Calculated properties

TM gives MgIrF₆ (R3̄, #148) a total spin moment of 1.00 μB/formula unit. r2SCAN+rVV10 gives Tl3Ce2BiS6 (C2/m) a total spin moment of 0.00 μB/formula unit. GGA-PBEsol gives FeCoPt₄Ni₃ (Cm, #8) (remark: another spin order may be lower) a total spin moment of 8.04 μB/formula unit. r2SCAN+rVV10 predicts that BaAg₂SiTe₄ (I222, #23) has a total spin moment of 0.00 μB/formula unit. GGA-PBE predicts that BaSbF5 (P4/nmm) has a total spin moment of 0.00 μB/formula unit. r²SCAN gives YZr2NbO8 (I-42m) a total spin moment of 0.00 μB/formula unit. r²SCAN predicts that NbP₂O₇ (P2₁, #4) has a total spin moment of 1.0 μB/formula unit. GGA-PBEsol gives Eu2Cu3AuGe4 (C222) (remark: another spin order may be lower) a total spin moment of 13.51 μB/formula unit. r²SCAN predicts that La₃ThAs₄ (Cmmm, #65) has a total spin moment of 0.00 μB/formula unit. r²SCAN predicts that RuCu₃Si₃ (P1̄, #2) has a total spin moment of 0.00 μB/formula unit. r²SCAN predicts that Nb₂BC (P3̄m1, #164) has a total spin moment of 0.00 μB/formula unit. GGA-PBEsol predicts that DyMnSb2 (P4/nmm) (remark: another spin order may be lower) has a total spin moment of 4.55 μB/formula unit.